Crystal & Space group & Case & Functional & Calculated bandgap [eV] \\
\hline
hexagonal PuOs$_3$B$_2$ & P6/mmm, No. 191 & - & r²SCAN & 0.00 \\
Ba3V1.8Nb0.2O8 & R-3m & random alloy & HSE & 5.41 \\